DFT results

SmCo3B2 (P6/mmm), -3.6% uniaxial strain along [0001] by PBEsol+DMFT -> Sommerfeld parameter γ 12.600 mJ/(mol K²)
BiNiZr (Cmcm) by PBEsol+DMFT -> Sommerfeld parameter γ 4.290 mJ/(mol K²)
SnAuCo (I4/mmm), at 12 GPa by PBEsol+DMFT -> Sommerfeld parameter γ 7.320 mJ/(mol K²)
NiLi (R3̄m) by PBEsol+DMFT -> Sommerfeld parameter γ 11.428 mJ/(mol K²)
RuHf₂ (P4/mmm) by PBEsol+DMFT -> Sommerfeld parameter γ 5.454 mJ/(mol K²)
Au₂RuAg (I4̄m2) by PBEsol+DMFT -> Sommerfeld parameter γ 32.052 mJ/(mol K²)
NdRuAsO (P4/nmm) by PBEsol+DMFT -> Sommerfeld parameter γ 2.720 mJ/(mol K²)
V₃W₅ (Cmmm) by PBEsol+DMFT -> Sommerfeld parameter γ 10.272 mJ/(mol K²)